Simulation summary

* YAu3P2 in C2/m: r2SCAN+rVV10 cell volume 529.7 Å³, number of atoms in the cell 24
* NaCl-type SrSe: PET-OMat-S+D3(BJ) (machine-learned potential) volume of the conventional unit cell 240.5 Å³, number of formula units Z 4
* cubic Cu7Ga in Fm-3m, #225: GFN1-xTB (tight binding) conventional cell volume (Z = 4) 462.3 Å³, volume per atom 14.45 Å³
* Al3NO3 in R-3m: GGA-PBEsol unit cell volume (hexagonal axes, 42 atoms) 384.2 Å³
* orthorhombic InAlP2 in Pna21, #33: r2SCAN+rVV10 unit cell volume 364.2 Å³, number of formula units Z 4
* tetragonal AgHg2AlSe4 in I-42m, #121: DFT-LDA conventional cell volume (16 atoms) 409.6 Å³
* Li4Cr3Nb2V3O16 in Cm: r2SCAN+U cell volume V (56 atoms) 574.0 Å³
* tetragonal CaCu2Si2 in I4/mmm, #139: LAK cell volume (10 atoms) 164.6 Å³
* cubic TaIrCo4 in F-43m, #216: DFT-LDA (remark: doubtful) unit cell volume 275.2 Å³, number of formula units Z 4
* monoclinic AgInSTe in Cc, #9: r2SCAN meta-GGA volume of the unit cell 463.3 Å³, number of atoms in the cell 16
* monoclinic InAl2AsPSb in C2, #5: N12 conventional cell volume (Z = 4) 599.7 Å³
* monoclinic CuInW2O8 in C2/c, #15: HSE06 hybrid DFT unit cell volume 568.1 Å³, number of atoms in the cell 48
* tetragonal Ba4Ru4As3PF4 in I4mm, #107: GGA-PBEsol unit cell volume 636.4 Å³, number of atoms in the cell 32
* CaTlInBr4 in Cm: r2SCAN meta-GGA volume of the conventional unit cell (14 atoms) 494.7 Å³
* ZrTiSiGe in Pmm2: GGA-PBE cell volume V 138.5 Å³, number of formula units Z 2, volume per atom 17.31 Å³
* Ho2Se3 in Fddd: r2SCAN+rVV10 volume of the unit cell (80 atoms) 2226 Å³
* orthorhombic Nb2TiTaO8 in Pmmm, #47: GGA-PBEsol volume of the conventional unit cell (12 atoms) 136.9 Å³
* trigonal GaAl2P3 in P3m1, #156: PBEsol+D3(BJ) volume of the unit cell (6 atoms) 120.5 Å³, volume per atom 20.08 Å³
* tetragonal Mn3Fe3Zr2N2 in P-4m2, #115: GGA-PBE cell volume V 113.8 Å³, number of atoms in the cell 10
* K2ZrCl4Br2 in I4/m: DFT-LDA cell volume 473.7 Å³, number of formula units Z 2
* orthorhombic LaVO3 in Imma, #74: r2SCAN meta-GGA cell volume V 241.4 Å³, number of atoms in the cell 20
* monoclinic Sr6Ni4Ga2O17 in C2, #5: r2SCAN+U conventional cell volume 1485 Å³, number of formula units Z 4
* orthorhombic ZnSiP2 in Pna21, #33: r2SCAN meta-GGA volume of the unit cell (Z = 4) 303.2 Å³
* cubic SrTiO3: PET-MAD-S 1.6 (machine-learned potential) unit-cell volume 59.59 Å³, number of formula units Z 1